DFT results

Li3Sc5W12Si16 (P1) / PBEsol / relative excess of the density of states just below the Fermi level over that just above: -21 % / min(DOS just below EF, DOS just above EF): 0.25 per eV per atom